orthorhombic ordered Na0.25Li1.75O (Imm2, no. 44) by DFT-PBEsol (remark: doubtful: the cell and its end members may not have kept one structure) => excess enthalpy over a mechanical mixture of P42/mnm Li2O and P42/mnm Na2O 29.79 meV atom⁻¹